First-principles data

At the derived from HSE06 and from an estimate of the branch point (r2SCAN+rVV10) level, Sr4Cd4SbAs3F4 in P4mm shows a shifted branch-point energy relative to the valence band maximum of -0.1 eV. According to derived from HSE06 and from an estimate of the branch point (r2SCAN+rVV10), CdBaO2 in #62 has a shifted branch-point energy relative to the valence band maximum of 2.139 eV.